Calculated properties

We ran PBE0 on Ba on Hf's site next to Lu on Hf's site in monoclinic HfO2 (space group P21/c) (remark: the host may rearrange around Ba_Hf–Lu_Hf(0); the host may rearrange around Ba_Hf–Lu_Hf(-1)) and found that its transition level above valence band (0/-1) is 1.22 eV.